Simulation summary

1. TlK2PO4 in I-42m: r2SCAN (remark: doubtful) hole mass (harmonic mean over directions) 4.695 m_e
2. ZnSnSSe in P3m1: rev-vdW-DF2 hole mass (harmonic mean over directions) 0.369 m_e
3. CeOI2 in R3m: MS0 hole mass (harmonic mean over directions) 0.554 m_e
4. C2H8N2 in P21/c, at 4 GPa: r2SCAN+D4 (remark: doubtful) hole mass (harmonic mean over directions) 1.023 m_e
5. In3TeS2 in C2/m: LDA hole mass (harmonic mean over directions) 0.177 m_e
6. Pb3MgSe3Te in R3m: r2SCAN hole mass (harmonic mean over directions) 0.568 m_e
7. Cs2H2Te in C2/c: LDA (remark: doubtful) hole mass (harmonic mean over directions) 2.327 m_e
8. ZnSnO3 in Amm2: HSE06 (remark: doubtful) hole mass (harmonic mean over directions) 1.446 m_e
9. AgKBr2 in Pmmn, 2 + 2 superlattice: LDA (remark: doubtful) hole mass (harmonic mean over directions) 1.024 m_e
10. In2Al3As4Sb in Imm2: r2SCAN hole mass (harmonic mean over directions) 0.187 m_e
11. CaFr2Te2 in Ibam: PBEsol hole mass (harmonic mean over directions) 0.902 m_e, shear modulus (Hill average) 4.24 GPa, Young's modulus (Hill average) 11.58 GPa, Poisson's ratio (Hill average) 0.365, longitudinal speed of sound in a polycrystal 2.003 km/s
12. CuPN2 in I-42d, -2.4% uniaxial strain along [001]: PBEsol hole mass (harmonic mean over directions) 1.812 m_e, median energy of the optical transitions 7.393 eV, energy relative to the unstrained cell 3.686 meV/atom, uniaxial stress, positive in tension -4.974 GPa